Simulation summary

crystal  space group  case  functional  remark  result
Y₂RhZn₂ intermetallic  C2/c, #15  -  r2SCAN  -  resistivity times mean free path along worst axis 29.5 ×10⁻¹⁶ Ω m²
Cd4 S5 Se1 Zn2  P1, #1  -  Stillinger-Weber (force field)  -  transverse speed of sound in a polycrystal 2.734 km/s; elastic Debye temperature 315.8 K
Ba₂PdAg₃In₄ intermetallic  P4̄m2, #115  -  r2SCAN  -  field gradient Vzz (Ba) 0.70 ×10²¹ V/m²; field gradient's asymmetry (Ba) 0.75; quadrupole coupling size (Ba) 3.98 MHz; highest NQR line (Ba) 2.17 MHz; field gradient Vzz (Pd) 6.27 ×10²¹ V/m²; field gradient's asymmetry (Pd) 0.00
Al1 B2 O6 Ti1  R3̄, #148  -  r2SCAN+U, Reuss's bound at 300 K  -  Reuss bulk modulus at 300 K by r2SCAN+U 193.6 GPa
zinc phosphide ZnP₃  Pmmn, #59  T/K = 600  r2SCAN  -  median free path (heat carriers) 39 nm; median speed (heat carriers) 3.4 km/s; median lifetime (heat carriers) 11 ps
zinc manganese tin oxide ZnMnSn₂O₆  R3, #146  T/K = 600  r2SCAN+U  -  lattice thermal conductivity within one 100 nm grain (a) 2.7 W/(m K); lattice thermal conductivity within one 100 nm grain (b) 2.7 W/(m K); lattice thermal conductivity within one 100 nm grain (c) 2.0 W/(m K)
sodium vanadium nitride NaVN₂  I4̄2d, #122  (101) face  r2SCAN  -  surface energy 1.5 J/m2
CaZr(BO3)2  R-3  -  r2SCAN  -  rms displacement along one axis at 0 K (Ca) 0.049 Å; rms displacement along one axis at 0 K (Zr) 0.035 Å; rms displacement along one axis at 0 K (B) 0.052 Å; rms displacement along one axis at 0 K (O) 0.057 Å
Zr₅Ag intermetallic  P4/mmm, #123  -  r2SCAN  -  interband ε2 (0.5 eV) 96; interband ε2 (0.75 eV) 59; interband ε2 (1 eV) 47; interband ε2 (1.25 eV) 35; interband ε2 (1.5 eV) 30; interband ε2 (2 eV) 21
anosovite-type Ta₃N₅  -  +1% biaxial strain parallel to (100), zero out-of-plane strain  r2SCAN  -  calculated smallest direct gap 1.816 eV
As2 Cs1 O8 U1  P3̄m1, #164  -  r2SCAN+U  -  electron mass (in the ab plane) 2.0 m_e
barium zinc silicide Ba₃Zn₄Si₄  Immm, #71  -  r2SCAN  -  mean interband ε2 from 800 to 2500 nm 15
Ag2InGaS4  I-4  (101) surface, ending in S over In, from the bulk band edges  r2SCAN  -  surface electron affinity 4.9 eV
YZr₂Cu intermetallic  Immm, #71  -  r2SCAN  -  plasma frequency 4.02 eV; rms Fermi velocity 3.91 ×10⁵ m/s; resistivity times mean free path 12.6 ×10⁻¹⁶ Ω m²; lowest plasma frequency 3.16 eV; highest plasma frequency 4.48 eV; resistivity times mean free path along best axis 10.1 ×10⁻¹⁶ Ω m²
As4 Be2 Ge1 Si1  I4̄, #82  T/K = 300  r2SCAN  -  lattice thermal conductivity (a) 59 W/(m K); lattice thermal conductivity (b) 59 W/(m K); lattice thermal conductivity (c) 56 W/(m K)
SrCa2SnO  P4/mmm  -  r2SCAN  -  volume 24 Å³/atom
TaW₇ intermetallic  R3̄m, #166  -  r2SCAN  -  shear modulus 145 GPa; Young's modulus 377 GPa; Poisson ratio 0.30; density 18.9 g/cm³; hydrostatic bulk modulus 307 GPa; universal anisotropy index 0.05
CaLa₂Pd intermetallic  Pnma, #62  (001) face, 9.6 Å thick film  vdW-DF3-opt1  doubtful: it includes the strain energy of another functional's geometry  surface energy 0.9 J/m2
calcium lanthanum oxide Ca₃La₄O₉  R3, #146  -  r2SCAN  -  density 4.88 g/cm³
ordered Mg₀.₅Hg₀.₅Se  Cm, #8  -  HSE06 + SOC  -  undoped conductivity over relaxation time (best conducting, 900 K) 0.00087 ×10¹⁸ per Ω m s; undoped conductivity over relaxation time (second, 900 K) 0.00066 ×10¹⁸ per Ω m s; undoped conductivity over relaxation time (third, 900 K) 0.00062 ×10¹⁸ per Ω m s
Hf₂Ir₃Al intermetallic  P6₃/mmc, #194  -  r2SCAN  -  reflectance (450 nm) 52 %; reflectance (550 nm) 52 %; reflectance (633 nm) 58 %; reflectance (650 nm) 58 %
thulium thallium telluride TmTlTe₂  R3̄m, #166  -  MACE-MPA-0 (machine-learned potential)  not the ground state  volume 35 Å³/atom
ordered Ta₀.₅Nb₀.₅Pt  C2/m, #12  -  AM05  -  calculated band gap 0.0 eV
manganese cobalt niobium silicide MnCoNbSi₂  I4̄m2, #119  -  HSE06  not the ground state  calculated band gap 0.0 eV
cobalt titanium tungsten nitride CoTi₂WN₅  C2/m, #12  -  r2SCAN  -  density 7.30 g/cm³; cohesive energy 6.03 eV/atom; states at Fermi level 0.14 per eV per atom
La2Bi2Ti3O12  I4/mmm  -  r2SCAN  -  electron density of states mass 1.1 m_e; effective density of conduction states at 300 K 2.8e+19 per cm³; distance to the next conduction band 0.26 eV; hole mass 2.0 m_e; hole density of states mass 3.1 m_e; effective density of valence states at 300 K 1.4e+20 per cm³
3C-Ag(100) grown on cubic CaS(100)  -  -  r2SCAN+rVV10  -  shortest distance across 2.73 Å; interface dipole 1.25 eV
O12 S3 Sb2  P2₁/c, #14  Cu interstitial (Cuᵢ)  r2SCAN with HSE06 band edges  -  transition level below conduction band (+3/+2) 5.55 eV; transition level above valence band (+2/+1) 1.88 eV; transition level below conduction band (+2/+1) 3.70 eV; transition level above valence band (+1/0) 3.95 eV; transition level below conduction band (+1/0) 1.63 eV
Y4Ag2GaAl  R-3m  -  r2SCAN  -  resistivity times mean free path along worst axis 22.3 ×10⁻¹⁶ Ω m²
ordered Zr₂Te₂.₅Se₀.₅  C2/m, #12  -  r2SCAN+rVV10  -  nearest neighbours (Zr–Se) 2.63 Å; nearest neighbours (Zr–Te) 2.88 Å
Fm-3m InTe(110) on R-3c LaAlO3(10-14)  -  -  r2SCAN+rVV10  -  shortest distance across 2.18 Å; interface dipole 0.20 eV
silver gallium aluminum telluride Ag₂GaAlTe₄  I4̄, #82  F substitutional on Te (FTe), defect formation energy minimized over growth conditions  r2SCAN+rVV10 with HSE06 band edges  -  formation energy with Fermi level at valence band top (charge +1) 1.76 eV; formation energy with Fermi level at valence band top (charge 0) 2.56 eV; formation energy with Fermi level at valence band top (charge -1) 3.12 eV